r2SCAN meta-GGA gives trigonal Y$_2$Pt$_{12}$Si$_7$ (space group No. 147) a ΔE$_{hull}$ of 10 meV per atom, a cohesive energy of 6.15 eV/atom, a DOS at E$_F$ of 0.23 per eV per atom, an unrenormalized Sommerfeld coefficient γ$_0$ of 11.3 mJ/(mol K²), a theoretical density of 13.57 g/cm3 and an energy of formation including the spin-orbit interaction of -0.922 eV/atom.
r2SCAN meta-GGA gives tetragonal Ta$_3$W$_2$Ir (space group No. 123) a ΔE$_{hull}$ of 82 meV per atom, a cohesive energy of 8.10 eV/atom, a DOS at E$_F$ of 0.71 per eV per atom, an unrenormalized Sommerfeld coefficient γ$_0$ of 10.08 mJ/(mol K²), a theoretical density of 18.38 g/cm3 and an energy of formation including the spin-orbit interaction of -0.287 eV/atom.
r2SCAN meta-GGA gives tetragonal Pd$_{17}$In$_4$Se$_4$ (space group No. 87) a ΔE$_{hull}$ of 21 meV per atom, a cohesive energy of 4.01 eV/atom, a DOS at E$_F$ of 0.48 per eV per atom, an unrenormalized Sommerfeld coefficient γ$_0$ of 28.2 mJ/(mol K²) and a theoretical density of 10.23 g/cm3.
r2SCAN meta-GGA gives BaMg4GeSi2 (space group P4/mmm) a ΔE$_{hull}$ of 0.0 meV per atom, a cohesive energy of 3.16 eV/atom, a DOS at E$_F$ of 0.09 per eV per atom, an unrenormalized Sommerfeld coefficient γ$_0$ of 1.76 mJ/(mol K²) and a theoretical density of 3.28 g/cm3.
r2SCAN meta-GGA gives rhombohedral PuS (space group No. 166) a ΔE$_{hull}$ of 0.0 meV per atom, a cohesive energy of 5.28 eV/atom, a DOS at E$_F$ of 0.45 per eV per atom, an unrenormalized Sommerfeld coefficient γ$_0$ of 2.12 mJ/(mol K²), a theoretical density of 10.34 g/cm3 and an energy of formation including the spin-orbit interaction of -2.145 eV/atom. When PuS (Fm-3m) is measured, the formation enthalpy is -105 kcal/mol (298 K). When PuS (face-centered cubic, Fm-3m) is measured, the density is 10.6 g/cm³.
r2SCAN meta-GGA predicts that Er2Co3Si5 (space group C2/c) has a ΔE$_{hull}$ of 0.0 meV per atom, a DOS at E$_F$ of 0.37 per eV per atom, an unrenormalized Sommerfeld coefficient γ$_0$ of 8.8 mJ/(mol K²), a theoretical density of 7.54 g/cm3 and a total magnetization excluding 4f moments of 0.66 μB per formula unit.
r2SCAN meta-GGA predicts that NbIrP (space group Pnma) has a ΔE$_{hull}$ of 71 meV per atom, a cohesive energy of 6.48 eV/atom, a DOS at E$_F$ of 0.32 per eV per atom, an unrenormalized Sommerfeld coefficient γ$_0$ of 2.28 mJ/(mol K²), a theoretical density of 12.13 g/cm3 and an energy of formation including the spin-orbit interaction of -0.821 eV/atom.
r2SCAN meta-GGA gives rhombohedral Sr$_2$Zn$_{17}$ (space group No. 166) a ΔE$_{hull}$ of 42 meV per atom, a cohesive energy of 1.70 eV/atom, a DOS at E$_F$ of 0.32 per eV per atom, an unrenormalized Sommerfeld coefficient γ$_0$ of 14.1 mJ/(mol K²) and a theoretical density of 6.81 g/cm3.